DFT results

When Al$_2$Ga$_2$GeSb$_2$Te (space group C2, monoclinic) is calculated with WC (remark: doubtful: it includes the strain energy of another functional's geometry), the enthalpy of mixing ΔH$_{mix}$ from the I$\bar{4}$2m end members Ga$_4$GeSb$_2$Te and Al$_4$GeSb$_2$Te is 2.554 meV atom⁻¹.